Simulation summary

We ran r²SCAN + spin-orbit coupling on monoclinic C12H12N2O4S2 in C2/c and found that its valence-band spin-splitting energy is 0.00 meV, its valence-band spin-splitting coefficient α is 0.00 eV Å, its magnitude of the conduction-band spin splitting is 0.00 meV and its linear spin-splitting coefficient of the conduction band is 0.00 eV Å.

We ran r²SCAN + spin-orbit coupling on monoclinic SrCa3Sn4O12 in Pm and found that its valence-band spin-splitting energy is 1 meV and its magnitude of the conduction-band spin splitting is 0.00 meV.

When monoclinic TlCeAlS4 in P2_1/m is calculated with r²SCAN + spin-orbit coupling, the valence-band spin-splitting energy is 0.00 meV, the valence-band spin-splitting coefficient α is 0.00 eV Å, the magnitude of the conduction-band spin splitting is 0.00 meV and the linear spin-splitting coefficient of the conduction band is 0.00 eV Å.

We ran r²SCAN + spin-orbit coupling on triclinic SrUO2(SeO3)2 in P-1 and found that its valence-band spin-splitting energy is 0.00 meV, its valence-band spin-splitting coefficient α is 0.00 eV Å, its magnitude of the conduction-band spin splitting is 0.00 meV and its linear spin-splitting coefficient of the conduction band is 0.00 eV Å.

We ran r²SCAN + spin-orbit coupling on triclinic C3H9ClN4O7 in P-1 and found that its valence-band spin-splitting energy is 0.00 meV, its valence-band spin-splitting coefficient α is 0.00 eV Å, its magnitude of the conduction-band spin splitting is 0.00 meV and its linear spin-splitting coefficient of the conduction band is 0.00 eV Å.

When triclinic PdSe2Br6 in P-1 is calculated with r²SCAN + spin-orbit coupling, the valence-band spin-splitting energy is 0.00 meV, the valence-band spin-splitting coefficient α is 0.00 eV Å, the magnitude of the conduction-band spin splitting is 0.00 meV and the linear spin-splitting coefficient of the conduction band is 0.00 eV Å.

We ran r²SCAN + spin-orbit coupling on rhombohedral La2SeF4 in R-3m and found that its valence-band spin-splitting energy is 0.00 meV, its valence-band spin-splitting coefficient α is 0.00 eV Å, its magnitude of the conduction-band spin splitting is 0.00 meV and its linear spin-splitting coefficient of the conduction band is 0.00 eV Å.

When Sc2GeS4 in Pnma is calculated with r²SCAN + spin-orbit coupling, the valence-band spin-splitting energy is 0.00 meV, the valence-band spin-splitting coefficient α is 0.00 eV Å, the magnitude of the conduction-band spin splitting is 0.00 meV and the linear spin-splitting coefficient of the conduction band is 0.00 eV Å.

We ran r²SCAN + spin-orbit coupling on cubic BiRhTe in P2_13 and found that its valence-band spin-splitting energy is 120 meV and its magnitude of the conduction-band spin splitting is 18 meV.

When RbNa2Cu3As2 in R-3m is calculated with r²SCAN + spin-orbit coupling, the valence-band spin-splitting energy is 0.00 meV, the valence-band spin-splitting coefficient α is 0.00 eV Å, the magnitude of the conduction-band spin splitting is 0.00 meV and the linear spin-splitting coefficient of the conduction band is 0.00 eV Å.

We ran r²SCAN + spin-orbit coupling on cubic Sn6SiO8 in F-43m and found that its valence-band spin-splitting energy is 1 meV, its magnitude of the conduction-band spin splitting is 1 meV and its linear spin-splitting coefficient of the conduction band is 0.07 eV Å.

When tetragonal Na2BaSnTe4 in I-42m is calculated with r²SCAN + spin-orbit coupling, the valence-band spin-splitting energy is 3 meV, the valence-band spin-splitting coefficient α is 0.13 eV Å, the magnitude of the conduction-band spin splitting is 0.00 meV and the linear spin-splitting coefficient of the conduction band is 0.05 eV Å.

When orthorhombic K2ZnSiSe4 in Fddd is calculated with r²SCAN + spin-orbit coupling, the valence-band spin-splitting energy is 0.00 meV, the valence-band spin-splitting coefficient α is 0.00 eV Å, the magnitude of the conduction-band spin splitting is 0.00 meV and the linear spin-splitting coefficient of the conduction band is 0.00 eV Å.

We ran r²SCAN + spin-orbit coupling on orthorhombic Sr3AlSb3 in Cmce and found that its valence-band spin-splitting energy is 0.00 meV, its valence-band spin-splitting coefficient α is 0.00 eV Å, its magnitude of the conduction-band spin splitting is 0.00 meV and its linear spin-splitting coefficient of the conduction band is 0.00 eV Å.

We ran r²SCAN + spin-orbit coupling on NaMgAs in P4/nmm and found that its valence-band spin-splitting energy is 0.00 meV, its valence-band spin-splitting coefficient α is 0.00 eV Å, its magnitude of the conduction-band spin splitting is 0.00 meV and its linear spin-splitting coefficient of the conduction band is 0.00 eV Å.

When Y2CSe in R3m is calculated with r²SCAN + spin-orbit coupling, the valence-band spin-splitting energy is 0.00 meV, the magnitude of the conduction-band spin splitting is 0.00 meV and the linear spin-splitting coefficient of the conduction band is 0.08 eV Å.

When C17H13F4NOS in P-1 is calculated with r²SCAN + spin-orbit coupling, the valence-band spin-splitting energy is 0.00 meV, the valence-band spin-splitting coefficient α is 0.00 eV Å, the magnitude of the conduction-band spin splitting is 0.00 meV and the linear spin-splitting coefficient of the conduction band is 0.00 eV Å.

When C4H10BaN8O6 in P-1 is calculated with r²SCAN + spin-orbit coupling, the valence-band spin-splitting energy is 0.00 meV, the valence-band spin-splitting coefficient α is 0.00 eV Å, the magnitude of the conduction-band spin splitting is 0.00 meV and the linear spin-splitting coefficient of the conduction band is 0.00 eV Å.

We ran r²SCAN + spin-orbit coupling on monoclinic rubidium trifluoromethoxide in P2_1/c and found that its valence-band spin-splitting energy is 0.00 meV, its valence-band spin-splitting coefficient α is 0.00 eV Å, its magnitude of the conduction-band spin splitting is 0.00 meV and its linear spin-splitting coefficient of the conduction band is 0.00 eV Å.

When monoclinic K2V8O21 in C2/m is calculated with r²SCAN + spin-orbit coupling, the valence-band spin-splitting energy is 0.00 meV, the valence-band spin-splitting coefficient α is 0.00 eV Å, the magnitude of the conduction-band spin splitting is 0.00 meV and the linear spin-splitting coefficient of the conduction band is 0.00 eV Å.

We ran r²SCAN + spin-orbit coupling on orthorhombic GeB2S4 in Cccm and found that its valence-band spin-splitting energy is 0.00 meV, its valence-band spin-splitting coefficient α is 0.00 eV Å, its magnitude of the conduction-band spin splitting is 0.00 meV and its linear spin-splitting coefficient of the conduction band is 0.00 eV Å.

When tetragonal Cs2SrMgAs2 in P-4m2 is calculated with r²SCAN + spin-orbit coupling, the valence-band spin-splitting energy is 0.00 meV, the magnitude of the conduction-band spin splitting is 0.00 meV and the linear spin-splitting coefficient of the conduction band is 0.06 eV Å.

When Na2BeH4 in Pnma is calculated with r²SCAN + spin-orbit coupling, the valence-band spin-splitting energy is 0.00 meV, the valence-band spin-splitting coefficient α is 0.00 eV Å, the magnitude of the conduction-band spin splitting is 0.00 meV and the linear spin-splitting coefficient of the conduction band is 0.00 eV Å.

We ran r²SCAN + spin-orbit coupling on orthorhombic La2SnO2S3 in Pnma and found that its valence-band spin-splitting energy is 0.00 meV, its valence-band spin-splitting coefficient α is 0.00 eV Å, its magnitude of the conduction-band spin splitting is 0.00 meV and its linear spin-splitting coefficient of the conduction band is 0.00 eV Å.

When C5H4BrNO3 in Pna21 is calculated with r²SCAN + spin-orbit coupling, the valence-band spin-splitting energy is 2 meV and the magnitude of the conduction-band spin splitting is 0.00 meV.

When tetragonal AgAuGa2Te4 in I-4 is calculated with r²SCAN + spin-orbit coupling, the valence-band spin-splitting energy is 5 meV, the valence-band spin-splitting coefficient α is 0.42 eV Å, the magnitude of the conduction-band spin splitting is 8 meV and the linear spin-splitting coefficient of the conduction band is 1.0 eV Å.

We ran r²SCAN + spin-orbit coupling on triclinic C28H26N4S4 in P-1 and found that its valence-band spin-splitting energy is 0.00 meV, its valence-band spin-splitting coefficient α is 0.00 eV Å, its magnitude of the conduction-band spin splitting is 0.00 meV and its linear spin-splitting coefficient of the conduction band is 0.00 eV Å.

We ran r²SCAN + spin-orbit coupling on C10H20N2O8 in Pc and found that its valence-band spin-splitting energy is 0.00 meV and its magnitude of the conduction-band spin splitting is 0.00 meV.

We ran r²SCAN + spin-orbit coupling on cubic Tl3NbS4 in I-43m and found that its valence-band spin-splitting energy is 0.00 meV, its valence-band spin-splitting coefficient α is 0.13 eV Å, its CB split-off energy is 0.25 eV and its magnitude of the conduction-band spin splitting is 0.00 meV.

When triclinic C14H24Cl2N4O10 in P-1 is calculated with r²SCAN + spin-orbit coupling, the valence-band spin-splitting energy is 0.00 meV, the valence-band spin-splitting coefficient α is 0.00 eV Å, the magnitude of the conduction-band spin splitting is 0.00 meV and the linear spin-splitting coefficient of the conduction band is 0.00 eV Å.

We ran r²SCAN + spin-orbit coupling on tetragonal Ca5PoSe4 in I4/m and found that its valence-band spin-splitting energy is 0.00 meV, its valence-band spin-splitting coefficient α is 0.00 eV Å, its magnitude of the conduction-band spin splitting is 0.00 meV and its linear spin-splitting coefficient of the conduction band is 0.00 eV Å.

We ran r²SCAN + spin-orbit coupling on tetragonal CaBiS2F in P4/nmm and found that its valence-band spin-splitting energy is 0.00 meV, its valence-band spin-splitting coefficient α is 0.00 eV Å, its magnitude of the conduction-band spin splitting is 0.00 meV and its linear spin-splitting coefficient of the conduction band is 0.00 eV Å.